First-principles data

r2SCAN+U+rVV10 predicts that cubic Rb$_2$NaCrBr$_6$ (space group Fm$\bar{3}$m, #225) has a total magnetic moment of 0.00 μB per formula unit.
GGA-PBEsol gives rhombohedral FeCo$_2$Au$_4$ (space group R$\bar{3}$m, #166) (remark: another spin order may be lower) a net magnetic moment of 6.41 μB/formula unit.
r2SCAN meta-GGA predicts that cubic Mn$_3$Ga (space group Fm$\bar{3}$m, #225) has a total magnetic moment of 3.76 μB per formula unit.
r2SCAN meta-GGA predicts that beta-B2O3 (space group Cmc21) has a magnetic moment per formula unit of 0.00 μB.
GGA-PBEsol gives SrVSb2 (space group I4/mmm) a magnetic moment of 0.00 μB per formula unit.
optB86b-vdW+U predicts that MnHg2Te3 (space group Cm) has a net moment per formula unit of 0.00 μB.
r2SCAN+rVV10 predicts that orthorhombic palladium dioxide (space group Pnma, #62) has a net magnetic moment of 0.00 μB per formula unit.
r2SCAN meta-GGA predicts that tetragonal BeHCl (space group I$\bar{4}$m2, #119) has a total magnetic moment per formula unit of 0.00 μB.
HSE06 hybrid DFT gives MnRu2Sn (space group R-3m) a magnetic moment of 0.00 μB per formula unit.
HSE06 hybrid DFT predicts that hexagonal Ba$_2$InAlO$_5$ (space group P6$_3$/mmc, #194) has a net moment per formula unit of 0.00 μB.
r2SCANh gives monoclinic Cu$_2$ZnSiTe$_3$S (space group Cm, #8) a total spin moment per formula unit of 0.00 μB.
r2SCAN meta-GGA gives hexagonal Zr$_5$Sn$_3$B (space group P6$_3$/mcm, #193) a total magnetic moment of 0.00 μB/formula unit.